Calculated properties

Task: estimate the DFT-r2SCAN result for Cs1 O4 Rb3 Rh1 (Cm, monoclinic).
Answer: volume of the unit cell 399.5 Å³, number of atoms in the cell 18 and volume per atom 22.19 Å³

Q: What does r2SCAN+rVV10 give for Ag1 Al1 Mg2 Te4 (I-4, tetragonal)?
A: The cell volume is 509.0 Å³, the number of atoms in the cell is 16 and the volume per atom is 31.81 Å³.

Task: estimate the DFT-HSE06 result for ordered LaPt2Ga0.5Al1.5 (P-4m2, tetragonal).
Answer: volume of the unit cell (10 atoms) 194.2 Å³

Task: estimate the PET-OMAD-S+D3(BJ) (machine-learned potential) result for Hf2ZrTiO8 (Pm).
Answer: volume of the unit cell 130.0 Å³ and number of formula units Z 1

Q: What does DFT-PBE give for NbCrN (P4/nmm)?
A: The unit cell volume is 67.28 Å³ and the number of atoms in the cell is 6.

Task: estimate the r2SCAN+rVV10 result for Cu2 Hf1 Se3 (C2/m, monoclinic).
Answer: cell volume V (24 atoms) 489.8 Å³

Task: estimate the DFT (LDA) result for Al1 In1 O6 Sc2 (R3, rhombohedral).
Answer: volume of the conventional unit cell (hexagonal axes) 319.4 Å³, number of formula units Z 3 and volume per atom 10.65 Å³

Q: What does DFT-r2SCAN give for CaMnSe2 (P3m1)?
A: The conventional cell volume (Z = 1) is 104.8 Å³.

Q: What does r2SCAN+D4 give for S4 Sb3 Ti2 (P-1, triclinic)?
A: The unit cell volume (18 atoms) is 448.2 Å³ and the volume per atom is 24.90 Å³.

Q: What does r2SCAN+U give for Ba3 Fe2 O9 Sr1 (P-3m1, trigonal)?
A: The unit-cell volume is 209.4 Å³ and the number of atoms in the cell is 15.

Q: What does DFT-r2SCAN give for Hf1 Ni1 Si1 (R-3m, rhombohedral)?
A: The volume of the unit cell (hexagonal axes, Z = 12) is 583.3 Å³ and the volume per atom is 16.20 Å³.

Task: estimate the DFT-PBEsol result for Ga1 Mn1 Mo2 (Fm-3m, cubic).
Answer: unit cell volume 222.6 Å³ and number of formula units Z 4

Task: estimate the DFT-r2SCAN result for Nb5O12 (I-4).
Answer: volume of the conventional unit cell 460.7 Å³, number of atoms in the cell 34 and volume per atom 13.55 Å³

Q: What does DFT-HSE06 give for PbO2 (I4/m)?
A: The unit cell volume is 417.6 Å³ and the number of atoms in the cell is 24.

Task: estimate the MACE-MPA-0 (machine-learned potential) result for As1 Cl1 Cu1 In1 (R3m, rhombohedral).
Answer: unit cell volume (hexagonal axes, 12 atoms) 311.2 Å³

Task: estimate the r2SCAN+rVV10 result for Na3 O4 Ta1 (P2/c, monoclinic).
Answer: conventional cell volume 189.8 Å³ and number of formula units Z 2

Q: What does DFT-HSE06 give for Nb1 Ni2 Ti1 (Imma, orthorhombic)?
A: The cell volume (Z = 4) is 220.1 Å³ and the volume per atom is 13.76 Å³.

Task: estimate the optB88-vdW result for Au1 S2 Sc1 (P3m1, trigonal).
Answer: cell volume V (4 atoms) 83.13 Å³

Q: What does DFT-HSE06 give for CsLi2Br3 (P-4m2)?
A: The unit cell volume is 182.1 Å³ and the number of atoms in the cell is 6.

Task: estimate the PET-MAD-S 1.6 (machine-learned potential) result for C2 Ge2 Si3 Ta1 (P3m1, trigonal).
Answer: unit cell volume 128.3 Å³ and number of formula units Z 1

Task: estimate the DFT-r2SCAN result for Ca11 Cd4 In9 (Cmmm, orthorhombic).
Answer: unit cell volume (48 atoms) 1329 Å³

Task: estimate the vdW-DF3-opt2 result for I2 Sr1 (Pbcn, orthorhombic).
Answer: unit-cell volume (12 atoms) 547.4 Å³

Q: What does MACE-MPA-0 (machine-learned potential) give for orthorhombic LaTaO4?
A: The unit cell volume is 337.7 Å³, the number of formula units Z is 4 and the volume per atom is 14.07 Å³.

Q: What does DFT-PBEsol give for B1 Lu1 Ru3 (Pm-3m, cubic)?
A: The cell volume V is 70.19 Å³ and the number of atoms in the cell is 5.